Calculated properties

Task: estimate the HSE06 hybrid DFT result for LiBe(CO3)F (Cc).
Answer: cell volume V (Z = 4) 307.7 Å³

Task: estimate the PBEsol+D3 result for sodium strontium tin iodide (Na2SrSnI6) (No. 146).
Answer: volume of the conventional unit cell (hexagonal axes, Z = 3) 1151 Å³

Task: estimate the MACE-MPA-0 (machine-learned potential) result for lanthanum ytterbium aluminum oxide (LaYbAl2O6) (No. 164).
Answer: unit cell volume (Z = 1) 128.8 Å³ and volume per atom 12.88 Å³

Task: estimate the r²SCAN+rVV10 result for potassium acid carbonate (KHCO3) (No. 2).
Answer: unit-cell volume (Z = 2) 145.7 Å³

Task: estimate the DFT-LDA result for hafnium cobalt silicide (HfCo2Si2) (No. 139).
Answer: unit cell volume (10 atoms) 126.4 Å³

Task: estimate the HSE06 hybrid DFT result for Au5Cu3 intermetallic (No. 123).
Answer: unit cell volume 124.0 Å³, number of formula units Z 1 and volume per atom 15.50 Å³

Q: What does r2SCAN meta-GGA give for Na2PtH4 (I4/mmm)?
A: The cell volume (Z = 2) is 181.0 Å³.

Task: estimate the r2SCAN meta-GGA result for platinum aluminum silicide (Pt6AlSi2) (No. 189).
Answer: unit cell volume 132.9 Å³ and number of formula units Z 1

Task: estimate the r²SCAN+D4 result for Bi2Te2S (No. 12).
Answer: unit cell volume (10 atoms) 321.1 Å³ and volume per atom 32.11 Å³

Q: What does r²SCAN+D4 give for Ge2S3Br2 (P-3)?
A: The unit cell volume is 824.6 Å³ and the number of atoms in the cell is 28.

Task: estimate the GFN1-xTB (tight binding) result for CSi5 (P3m1).
Answer: unit cell volume 109.8 Å³ and number of formula units Z 1

Task: estimate the BEEF-vdW result for aurous iodide (AuI) (No. 138) (remark: it relaxed far from the starting structure).
Answer: cell volume 337.0 Å³ and number of atoms in the cell 8

Q: What does DFT (PBEsol) give for Sc3Ir2Ga4 intermetallic (No. 12)?
A: The unit-cell volume is 299.9 Å³, the number of atoms in the cell is 18 and the volume per atom is 16.66 Å³.

Task: estimate the r2SCAN meta-GGA result for barium technetium ruthenium boride (BaTcRuB2) (No. 119).
Answer: cell volume V (Z = 2) 184.5 Å³ and volume per atom 18.45 Å³

Q: What does DFT (PBEsol) give for AgAu4In5 (Pm)?
A: The unit cell volume (10 atoms) is 210.1 Å³.

Task: estimate the r²SCAN+D3(BJ) result for Te2O3ClF (No. 1).
Answer: cell volume (14 atoms) 246.8 Å³ and volume per atom 17.63 Å³

Task: estimate the r²SCAN+D3(BJ)-ATM result for aluminum monophosphide (AlP) (No. 136).
Answer: conventional cell volume (Z = 4) 170.2 Å³

Q: What does PET-OMAD-S (machine-learned potential) give for Pt2GeSn (No. 59)?
A: The unit cell volume is 147.5 Å³ and the number of formula units Z is 2.

Q: What does SevenNet-l3i5 (machine-learned potential) give for Sn3GeO8 (No. 47)?
A: The unit cell volume (12 atoms) is 143.2 Å³.

Q: What does r2SCAN meta-GGA give for BaCa2Y intermetallic (No. 123)?
A: The unit cell volume (4 atoms) is 176.7 Å³.

Task: estimate the DFT (PBEsol) result for Ba4CaTe5 (R-3m).
Answer: conventional cell volume (hexagonal axes) 1187 Å³, number of formula units Z 3 and volume per atom 39.57 Å³

Task: estimate the r2SCAN meta-GGA result for gallium tungsten nitride (Ga2WN4) (No. 156).
Answer: cell volume V (56 atoms) 648.5 Å³

Q: What does r2SCAN meta-GGA give for Ti2Tc intermetallic (No. 123)?
A: The unit cell volume (6 atoms) is 93.90 Å³ and the volume per atom is 15.65 Å³.

Q: What does r2SCAN meta-GGA give for BaPbSn (P3m1)?
A: The volume of the conventional unit cell is 111.2 Å³, the number of formula units Z is 1 and the volume per atom is 37.08 Å³.

Task: estimate the rVV10 result for Sb4O2S2TeSe (No. 8).
Answer: cell volume V (20 atoms) 497.8 Å³ and volume per atom 24.89 Å³

Task: estimate the SOGGA result for Ti3Nb3Pt2 intermetallic (No. 155).
Answer: unit-cell volume (hexagonal axes) 383.9 Å³ and number of formula units Z 3

Q: What does DFT (PBEsol) give for Co4PdAl5 intermetallic (No. 123)?
A: The volume of the unit cell is 118.3 Å³ and the number of atoms in the cell is 10.

Q: What does r²SCAN+rVV10 give for scandium indium selenide (ScInSe2) (No. 160)?
A: The conventional cell volume (hexagonal axes) is 300.7 Å³ and the number of atoms in the cell is 12.

Q: What does r²SCAN+rVV10 give for potassium beryllium antimonide (K4BeSb2) (No. 166)?
A: The unit-cell volume (hexagonal axes) is 834.1 Å³ and the number of atoms in the cell is 21.

Q: What does DFT (PBEsol) give for D022 titanium trialuminide?
A: The volume of the unit cell (Z = 2) is 124.5 Å³ and the volume per atom is 15.56 Å³.

Task: estimate the PET-OMat-S (machine-learned potential) result for manganese iron fluoride (MnFeF4) (No. 65).
Answer: volume of the unit cell (12 atoms) 159.4 Å³ and volume per atom 13.28 Å³

Task: estimate the HISS result for kotulskite (palladium monotelluride) (No. 194).
Answer: cell volume 84.99 Å³, number of formula units Z 2 and volume per atom 21.25 Å³